{"compound": "interface between a-Hf₀.₅Sc₀.₅O₁.₅N₀.₁₇ and GaN", "method": "r2SCAN", "remark": "a learned potential made the glass", "density of the insulating layer [g/cm^3]": 6.571, "ion-clamped dielectric constant of the insulator": 4.363}